DFT results

| crystal | space group | system | functional | remark | result |
|---|---|---|---|---|---|
| Ho₃CuSiS₇ | P6₃ | 600 K | r2SCAN | - | frequency at 50% cumulative lattice thermal conductivity 38 cm^-1; frequency at 90% cumulative lattice thermal conductivity 98 cm^-1 |
| BaMgZnSi₂ | I4̄m2 | - | r2SCAN | - | Ba 5p orbital occupancy per atom 6.0; Ba 5p-band center vs. EF (occupied states) -13.79 eV; Zn 3d orbital occupancy per atom 10; Zn 3d-band center vs. EF (occupied states) -7.65 eV; Si 3p orbital occupancy per atom 3.9; Si 3p-band center vs. EF (occupied states) -2.72 eV |
| wurtzite BeO | - | Li substitutional on Be | PBE0 | - | trap level Et − Ev (+/0) 0.47 eV; trap level Et − Ev (0/−) 1.26 eV |
| Ca₂Sn₂TeSeO₁₂ | C2 | - | HSE06 | doubtful: it includes the strain energy of another functional's geometry | mixing enthalpy with respect to P312 CaSnTeO₆ and P312 CaSnSeO₆ 2.255 meV/atom |
| CoGaSn | I4/mmm | - | r2SCAN | - | Drude plasma frequency 4.04 eV; root mean square (RMS) electron velocity on the Fermi surface 5.49 ×10⁵ m/s; figure of merit ρ0λ 17.5 ×10⁻¹⁶ Ω m²; minimum unscreened plasma frequency 2.87 eV; maximum plasma energy ħω_p 4.51 eV; best-axis ρλ 14.2 ×10⁻¹⁶ Ω m² |
| ScRh3 | Pm-3m | on the lattice of TaRh3 | rVV10 | without LO-TO splitting | highest phonon wavenumber at q = 0 (without LO–TO splitting) 246 cm^-1 |
| Rb₃Ag₂CeCl₉ | P3̄m1 | - | HSE06 | - | calculated smallest direct band-gap energy Eg,dir 1.06 eV; bandgap calculated with spin–orbit coupling (SOC) 0.86 eV; calculated lowest direct energy gap with spin–orbit effects 0.93 eV |
| DyRh₂B₂C | I4/mmm | - | r2SCAN | - | shear modulus 54.5 GPa; Young's modulus 151 GPa; Poisson ratio 0.38; crystallographic density Dx 9.12 g/cm^3; bulk modulus 216 GPa; universal anisotropy index A^U 2.6 |
| Be2SnAs3 | Cc | - | HSE06 | - | calculated E_gap 0.00 eV |
| YIn₀.₂₅Sc₀.₇₅O₃/LaScO₃ heterojunction on KTaO₃(001) | - | - | a dielectric-dependent hybrid+SOC | - | valence band offset of YIn0.25Sc0.75O3 with respect to LaScO3 -0.073 eV; calculated band gap Eg of YIn0.25Sc0.75O3 6.595 eV; calculated band gap Eg of LaScO₃ 6.200 eV |
| K2PtCl6-type Rb₂TeCl₆ | - | - | r2SCAN+rVV10 | - | Rb RMS displacement per axis at 298 K 0.202 Å; Te RMS displacement per axis at 298 K 0.143 Å; Cl RMS displacement per axis at 298 K 0.206 Å |
| MnCo4In | F-43m | - | r2SCAN | - | density of electronic states at εF 0.88 per eV per atom |
| Fe₃Pt₂Ni | C2/m | (100) facet, 6.4 Å thick layer | GAM | - | workfunction 4.72 eV |
| Ag₂LiAsTeSe₃ | P1 | - | PBEsol | - | calculated E_gap 0.29 eV |
| Fe₂NiRh | Cmmm | - | r2SCAN+SOC | - | magnetic anisotropy constant K 0.059 MJ/m³; magnetic anisotropy ΔE 0.0062 meV per magnetic atom; spin-only saturation magnetization μ₀M_s 1.84 T |
| HfCuAl₅ | P4/mmm | - | r2SCAN | - | Drude plasma frequency 6.22 eV; root mean square (RMS) electron velocity on the Fermi surface 7.55 ×10⁵ m/s; figure of merit ρ0λ 10.5 ×10⁻¹⁶ Ω m²; minimum unscreened plasma frequency 5.56 eV; maximum plasma energy ħω_p 6.53 eV; best-axis ρλ 10.1 ×10⁻¹⁶ Ω m² |
| Sc₆CoNi₃Zn₂ | I4mm | biaxial ε∥ = +0.8%, (001) plane | PBEsol | without LO-TO splitting | highest phonon wavenumber at q = 0 (without LO–TO splitting) 278 cm^-1 |
| ordered Cd₀.₄Zn₀.₆S | C2 | - | G0W0@r2SCAN (with r2SCAN's spin-orbit coupling added) | - | calculated G0W0+SOC direct band gap 3.00 eV; calculated energy of the minimum direct gap above Eg in G₀W₀ with SO coupling 0.00 eV |
| Ba₃Hf₂O₅S₂ | I4/mmm | mobile holes (h⁺) | r2SCAN+SOC | - | Seebeck coefficient α for a doping density of 1e+18/cm³ at 600 K 762 μV/K; Seebeck coefficient α for a doping density of 1e+19/cm³ at 600 K 563 μV/K; Seebeck coefficient α for a doping density of 1e+20/cm³ at 600 K 365 μV/K; Seebeck coefficient α for a doping density of 1e+21/cm³ at 600 K 169 μV/K |
| HfPtGe | P6̄2m | - | WC | doubtful: it includes the strain energy of another functional's geometry | enthalpy of formation -0.90 eV/atom |
| Nb2AlSb3 | P-4m2 | neutral Al-on-Sb antisite (8-fold site), 24-atom cell, from the pure elements | PET-MAD-S 1.6 (machine-learned potential) | - | formation enthalpy -0.10 eV |
| ZrTi2C | P3m1 | - | r2SCAN | - | crystallographic density Dx 5.24 g/cm^3; energy above the convex hull of competing phases 38 meV/atom; cohesion energy 6.19 eV/atom; electronic DOS g(EF) 0.59 per eV per atom |
| HfPtSi | Pnma | - | r2SCAN | - | ε2^inter(3 eV) 15; ε2^inter(5 eV) 11 |
| La₃CuSiS₇ | P6₃ | - | r2SCAN with spin-orbit coupling | - | spin splitting at the top of the valence band with the r2SCAN meta-GGA 20 meV; spin splitting at the bottom of the conduction band with the r2SCAN meta-GGA 0.000 meV; valence-band-edge valley splitting calculated with r²SCAN 20 meV |
| Ni₂Mn₃O₈ | Pmn2₁ | - | r2SCAN+U | - | Ni 3d orbital occupancy per atom 8.1; Ni 3d-band center vs. VBM (occupied states) -2.71 eV; Mn 3d orbital occupancy per atom 4.8; Mn 3d-band center vs. VBM (occupied states) -3.98 eV; O 2p orbital occupancy per atom 5.0; O 2p-band center vs. VBM (occupied states) -3.21 eV |
| Mg₃Sb₂ | P3̄m1 | - | r2SCAN+rVV10 | - | % change in a per 1% change in cell volume 0.31; percent c-axis strain at 1% volumetric strain 0.37 |
| GaS | C2/m | 600 K | r2SCAN+rVV10 | - | median mean free path (MFP) of heat-conducting phonons 26 nm; median vg of heat-carrying phonons 2.1 km s⁻¹; median relaxation time of heat-carrying phonons 11 ps |
| MgHf₆Zr | Amm2 | - | r2SCAN | - | lightness (L*) 78; CIELAB a* 0.00; CIELAB b* -1; chroma C* 1 |
| La₃BeTiS₇ | P6₃ | - | r2SCAN shifted to the HSE06 gap | - | calculated optical absorption onset relative to Eg 0.01 eV; photon energy at which the direct absorption coefficient reaches 10 μm⁻¹ 1.66 eV; ideal solar cell efficiency for a 0.5 μm thick absorber with direct absorption only 27.3 % |
| MgPbSSe | P4/mmm | - | PET-MAD-S 1.6 (machine-learned potential) | - | single-crystal elastic constant C44 25.06 GPa; ν (Hill average) 0.268; polycrystalline longitudinal elastic wave velocity vl 4.226 km s⁻¹; transverse acoustic velocity vT in polycrystalline form 2.380 km s⁻¹; Debye temperature from elastic constants 271.9 K |
| Ba₄SnS₅ | I4 | - | r2SCAN and r2SCAN+rVV10 | - | maximum electronic contribution to the Pockels coefficient 0.99 pm/V |
| Hf₂V₃Ag | R3̄m | - | PBEsol | - | softest optical mode frequency at q = 0 (negative if unstable) 97.85 cm^-1 |